DFT results

With DFT (r2SCAN), we obtain for tetragonal Hg2CdZnS4 (mercury cadmium zinc sulfide) in I-42m a basal-plane hole effective mass of 0.70 m_e and a mh* along c of 0.77 m_e.
Calculations on trigonal Sn5Te7 (tin telluride) in P-3m1 with r²SCAN+rVV10 yield a Poisson ratio of 0.40, a calculated density of 6.49 g/cc and a bulk modulus of 32.4 GPa.
Calculations on triclinic C9H4Cl3IO in P-1 (external pressure of 3 GPa) with r²SCAN+D3(BJ) (remark: doubtful) yield a me* of 1.90 m_e.
With r²SCAN+rVV10, we obtain for the (0001) surface plane of hexagonal Ba2Zn2Bi2O (barium zinc bismuth oxide) in P63/mmc (BaO-terminated, with Zn beneath) an E_vac − EF of 1.61 eV.
Calculations on tetragonal Ba8Au5Ge (barium gold germanide) in I-4 with DFT (r2SCAN) yield a worst-axis resistivity scaling figure of merit ρ0 × λ of 62.9 ×10⁻¹⁶ Ω m².
With DFT (r2SCAN), we obtain for hexagonal intermetallic CoPd2Pt6 in P-6m2 a V/N of 15.0 Å^3/atom.
Calculations on CB electrons in rhombohedral ZrP2Se6 in R3 with HSE06+SOC yield a maximum S²σ/τ at room temperature of 15 ×10¹⁰ W/(m K² s), a maximum S²σ/τ at 600 K of 23 ×10¹⁰ W/(m K² s) and a maximum S²σ/τ at 900 K of 25 ×10¹⁰ W/(m K² s).
Calculations on the (10-10) surface plane of hexagonal intermetallic YbPdSn in P-62m (terminated by a half-occupied layer of YbPdSn, with Sn beneath) with DFT (r2SCAN) yield an E_vac − EF of 3.77 eV.
Calculations on a neutral Si-site vacancy in monoclinic ordered MoSi0.5Ge1.5 in Cm (36-atom supercell) with DFT (r2SCAN) yield an average outward displacement of the defect's nearest neighbors of -0.016 Å and a maximum host-atom displacement of 0.221 Å.
Calculations on double perovskite Sr2HoSbO6 (at a temperature of 600 K) with DFT (r2SCAN) yield a phonon thermal conductivity (κph) of 2.0 W m-1 K-1, a phonon thermal conductivity of the isotopically pure crystal of 2.0 W m-1 K-1, a polycrystalline lattice thermal conductivity (100 nm grain size) of 1.7 W m-1 K-1, a lattice thermal diffusivity (D_lat) of 0.70 mm²/s, a constant-volume heat capacity of 2.79 MJ/(m³ K) and a heat-capacity-weighted anharmonic phonon linewidth as a percentage of frequency of 5.7.
Calculations on tetragonal NiFeGaO4 (nickel iron gallium oxide) in P4122 with r²SCAN+U yield a conduction-band effective mass parallel to the ab plane of 9.3 m_e and an effective mass of electrons along the crystallographic c axis of 5.3 m_e.
With r²SCAN+rVV10, we obtain for rhombohedral intermetallic Na4HgBi2 in R-3m an energy above the convex hull of 51 meV atom⁻¹, a cohesive energy Ec of 1.84 eV/atom, a calculated density of 4.85 g/cc and a heat of formation with spin-orbit effects included of -0.364 eV/atom.
Calculations on monoclinic Ba3Si2P4 in C2/c with r²SCAN+rVV10 yield a conduction-band density-of-states effective mass of 0.58 m_e, a 300 K effective density of conduction-band states NC of 1.1e+19 cm⁻³, an energy offset of the second conduction band from the first of 0.91 eV, an effective mass (holes) of 1.4 m_e, a hole DOS mass mdh of 2.1 m_e and an effective density of states in the valence band at room temperature of 7.7e+19 cm⁻³.
With DFT (r2SCAN), we obtain for Cu5Au2Si in I4/mmm a free-carrier plasma frequency of 7.05 eV, a vF,rms of 9.53 ×10⁵ m/s, a λ × ρ0 of 9.65 ×10⁻¹⁶ Ω m², an ωp,min of 6.81 eV, a plasma frequency along the direction where it is highest of 7.17 eV and a resistivity scaling figure of merit ρλ for the best axis of 9.14 ×10⁻¹⁶ Ω m².
With DFT (r2SCAN), we obtain for hexagonal intermetallic UCuGa in P63/mmc a Cu-site Vzz of -0.93 ×10²¹ V/m², an EFG asymmetry (Cu) of 0.16, a modulus of the copper nuclear quadrupole coupling e²Qq/h of 4.96 MHz, a highest Cu NQR frequency of 2.49 MHz, a Ga-site Vzz of 2.70 ×10²¹ V/m² and an EFG asymmetry (Ga) of 0.08.
Calculations on rhombohedral BiSc3(BO3)4 in R32 with DFT (r2SCAN) (remark: has imaginary modes) yield an ion-clamped dielectric constant of 3.83, a refractive index of 1.96, a Δn of 0.090, an optical reflectivity at photon energies below Eg of 0.105, an αel of 25.5 Å³ per formula unit and a highest infrared-active longitudinal optical mode frequency of 1401 cm⁻¹.